Calculated properties

PBEsol predicts that Pd6TeSe5 (R32) has a unit cell volume (hexagonal axes, 36 atoms) of 661.7 Å³.

r2SCAN predicts that CsNaCu2Se2 (P-3m1) has a unit-cell volume of 143.6 Å³ and a number of formula units Z of 1.

PBEsol gives TaNb3Co12 (Pmm2) a volume of the unit cell of 185.3 Å³ and a number of formula units Z of 1.

r²SCAN+rVV10 gives Nb5Co (Cmmm) a unit cell volume of 200.5 Å³ and a number of formula units Z of 2.

r²SCAN+rVV10 gives CsAm2Cl8 (C2/m) a unit cell volume of 582.3 Å³, a number of formula units Z of 2 and a volume per atom of 26.47 Å³.

WC gives FeCo7 (Fm-3m) a unit cell volume (Z = 4) of 341.2 Å³.

r2SCAN gives K2ScRuO6 (Fm-3m) a volume of the conventional unit cell (Z = 4) of 505.7 Å³.

HSE06 predicts that MgHgSe2 (Pmn21) has a unit cell volume of 205.8 Å³ and a number of atoms in the cell of 8.

rev-vdW-DF2 predicts that InS (Fm-3m) has a cell volume (8 atoms) of 180.9 Å³ and a volume per atom of 22.61 Å³.

SCAN+rVV10 gives TaNbWMo (P4mm) a cell volume of 65.56 Å³, a number of formula units Z of 1 and a volume per atom of 16.39 Å³.

r²SCAN+U+rVV10 gives CuMnO2F2 (Cmmm) a unit cell volume (Z = 2) of 133.6 Å³.

PET-OMAD-S (machine-learned potential) predicts that Ga5P2As3 (R3m) has a volume of the unit cell (hexagonal axes) of 649.0 Å³ and a number of formula units Z of 3.